First-principles data

NbPdP [No. 62] by DFT (r2SCAN) -> free-carrier plasma frequency 2.59 eV, vF,rms 4.14 ×10⁵ m/s, ρλ 31.3 ×10⁻¹⁶ Ω m², lowest free-carrier plasma energy 2.42 eV, maximum Drude plasma frequency 2.83 eV, ρ × λ (best axis) 28.2 ×10⁻¹⁶ Ω m²